DFT results

r²SCAN gives Na4Y2ScInSe8 in C2/m a conventional cell volume of 786.1 Å³ and a number of atoms in the cell of 32.
PBEsol gives Al3CoMn2 in P4/mmm a cell volume (6 atoms) of 73.46 Å³.
r²SCAN gives CdZn2C3N6 in C2/m a conventional cell volume (24 atoms) of 273.8 Å³.
r²SCAN gives PdCa2 in Pnma a volume of the conventional unit cell of 368.3 Å³ and a number of atoms in the cell of 12.
r2SCAN+D3 predicts that TaHS2 in Cm has a volume of the conventional unit cell (Z = 6) of 363.6 Å³.
PBEsol predicts that LiCd2GaSe4 in I-42m has a unit-cell volume (Z = 2) of 410.4 Å³ and a volume per atom of 25.65 Å³.
r²SCAN predicts that LiC5 in C2/m has a unit-cell volume of 397.4 Å³, a number of formula units Z of 8 and a volume per atom of 8.280 Å³.
PBE predicts that 4H-SiC has a cell volume V (8 atoms) of 83.76 Å³ and a volume per atom of 10.47 Å³.
PBE gives cubic Ag2O in Pn-3m a cell volume of 111.3 Å³, a number of atoms in the cell of 6 and a volume per atom of 18.56 Å³.
r2SCAN+D3(BJ) predicts that C6H9N3S2 in P21 has a volume of the conventional unit cell of 462.6 Å³ and a number of atoms in the cell of 40.
PBEsol gives V5Ti in C2/m a unit-cell volume of 161.9 Å³ and a number of formula units Z of 2.
PBEsol gives TaSc2LiO6 in P21/c a cell volume V (Z = 2) of 218.0 Å³ and a volume per atom of 10.90 Å³.
BLYP predicts that Ni2PtSi4 in R-3m has a unit cell volume (hexagonal axes) of 309.4 Å³, a number of formula units Z of 3 and a volume per atom of 14.73 Å³.
r²SCAN predicts that InY2 in P63/mmc has a unit cell volume (Z = 2) of 170.6 Å³.
r²SCAN predicts that FeZn2H6 in Fm-3m has a unit cell volume (36 atoms) of 240.1 Å³.
PET-OMat-S (machine-learned potential) predicts that SnNi2Sb in P-6m2 has a unit-cell volume of 69.45 Å³ and a number of formula units Z of 1.